First-principles data

[r²SCAN+rVV10] triclinic MoNF₃ [P-1]: 45 component of the elastic stiffness tensor in Voigt notation = 1.5 GPa, 46 component of the elastic stiffness tensor in Voigt notation = -2.6 GPa, 56 component of the elastic stiffness tensor in Voigt notation = -1.9 GPa
[r²SCAN+rVV10] Tl2Se3 [C2/c]: 46 component of the elastic stiffness tensor in Voigt notation = 2.0 GPa
[DFT (r2SCAN)] monoclinic Au₆ZnSn [C2/m] (remark: elastically unstable): 11 component of the elastic stiffness tensor in Voigt notation = 94.5 GPa, 12 component of the elastic stiffness tensor in Voigt notation = 91.0 GPa, 13 component of the elastic stiffness tensor in Voigt notation = 90.5 GPa, 22 component of the elastic stiffness tensor in Voigt notation = 105 GPa, 23 component of the elastic stiffness tensor in Voigt notation = 97.1 GPa, 33 component of the elastic stiffness tensor in Voigt notation = 180 GPa
[r²SCAN+rVV10] triclinic GaPTeS₃ [P1]: 45 component of the elastic stiffness tensor in Voigt notation = 0.6 GPa, 46 component of the elastic stiffness tensor in Voigt notation = 4.1 GPa, 56 component of the elastic stiffness tensor in Voigt notation = 2.8 GPa
[DFT (r2SCAN)] hexagonal NaBa₃Ir₂O₉ [P6₃/mmc]: 11 component of the elastic stiffness tensor in Voigt notation = 155 GPa, 12 component of the elastic stiffness tensor in Voigt notation = 57.7 GPa, 13 component of the elastic stiffness tensor in Voigt notation = 59.0 GPa, 33 component of the elastic stiffness tensor in Voigt notation = 160 GPa, 44 component of the elastic stiffness tensor in Voigt notation = 19.3 GPa
[DFT (r2SCAN)] HfTi2Ni2Pd2As4 [Pm]: 11 component of the elastic stiffness tensor in Voigt notation = 198 GPa, 12 component of the elastic stiffness tensor in Voigt notation = 105 GPa, 13 component of the elastic stiffness tensor in Voigt notation = 95.5 GPa, 22 component of the elastic stiffness tensor in Voigt notation = 219 GPa, 23 component of the elastic stiffness tensor in Voigt notation = 114 GPa, 33 component of the elastic stiffness tensor in Voigt notation = 257 GPa
[DFT (r2SCAN)] monoclinic Mn₃NiP₄ [Pm]: 46 component of the elastic stiffness tensor in Voigt notation = -0.6 GPa
[DFT (r2SCAN)] In5S7 [C2/m]: 11 component of the elastic stiffness tensor in Voigt notation = 93.8 GPa, 12 component of the elastic stiffness tensor in Voigt notation = 29.4 GPa, 13 component of the elastic stiffness tensor in Voigt notation = 27.7 GPa, 22 component of the elastic stiffness tensor in Voigt notation = 128 GPa, 23 component of the elastic stiffness tensor in Voigt notation = 26.8 GPa, 33 component of the elastic stiffness tensor in Voigt notation = 81.7 GPa
[DFT (r2SCAN)] monoclinic Mg₂MnSc₂S₆ [C2/m]: 46 component of the elastic stiffness tensor in Voigt notation = 2.3 GPa
[DFT (r2SCAN)] triclinic CaZnSi₃O₈ [P-1]: 45 component of the elastic stiffness tensor in Voigt notation = -0.6 GPa, 46 component of the elastic stiffness tensor in Voigt notation = -0.9 GPa, 56 component of the elastic stiffness tensor in Voigt notation = -5.0 GPa
[r²SCAN+U] monoclinic LuFe₂O₄ [Pm]: 44 component of the elastic stiffness tensor in Voigt notation = 100 GPa, 55 component of the elastic stiffness tensor in Voigt notation = 80.5 GPa, 66 component of the elastic stiffness tensor in Voigt notation = 66.7 GPa, 15 component of the elastic stiffness tensor in Voigt notation = -4.8 GPa, 25 component of the elastic stiffness tensor in Voigt notation = 1.7 GPa, 35 component of the elastic stiffness tensor in Voigt notation = -3.8 GPa
[DFT (r2SCAN)] triclinic tribarium tungstate [P1]: 24 component of the elastic stiffness tensor in Voigt notation = -3.2 GPa, 25 component of the elastic stiffness tensor in Voigt notation = 3.6 GPa, 26 component of the elastic stiffness tensor in Voigt notation = 1.6 GPa, 34 component of the elastic stiffness tensor in Voigt notation = -3.9 GPa, 35 component of the elastic stiffness tensor in Voigt notation = 3.4 GPa, 36 component of the elastic stiffness tensor in Voigt notation = 0.5 GPa
[r²SCAN+U] cubic BaSrNiWO₆ [F-43m]: 11 component of the elastic stiffness tensor in Voigt notation = 243 GPa, 12 component of the elastic stiffness tensor in Voigt notation = 104 GPa, 44 component of the elastic stiffness tensor in Voigt notation = 89.1 GPa
[DFT (r2SCAN)] tetragonal CoNiPdPt [I-4m2]: 11 component of the elastic stiffness tensor in Voigt notation = 295 GPa, 12 component of the elastic stiffness tensor in Voigt notation = 136 GPa, 13 component of the elastic stiffness tensor in Voigt notation = 181 GPa, 33 component of the elastic stiffness tensor in Voigt notation = 266 GPa, 44 component of the elastic stiffness tensor in Voigt notation = 125 GPa, 66 component of the elastic stiffness tensor in Voigt notation = 84.9 GPa
[DFT (r2SCAN)] orthorhombic K₄Zn₂GeSi [Amm2]: 11 component of the elastic stiffness tensor in Voigt notation = 29.7 GPa, 12 component of the elastic stiffness tensor in Voigt notation = 6.4 GPa, 13 component of the elastic stiffness tensor in Voigt notation = 19.1 GPa, 22 component of the elastic stiffness tensor in Voigt notation = 39.9 GPa, 23 component of the elastic stiffness tensor in Voigt notation = 7.0 GPa, 33 component of the elastic stiffness tensor in Voigt notation = 35.5 GPa
[DFT (r2SCAN)] Ba2Au4AlSi3 [P-4m2]: 11 component of the elastic stiffness tensor in Voigt notation = 140 GPa, 12 component of the elastic stiffness tensor in Voigt notation = 43.0 GPa, 13 component of the elastic stiffness tensor in Voigt notation = 62.7 GPa, 33 component of the elastic stiffness tensor in Voigt notation = 114 GPa, 44 component of the elastic stiffness tensor in Voigt notation = 55.9 GPa, 66 component of the elastic stiffness tensor in Voigt notation = 30.9 GPa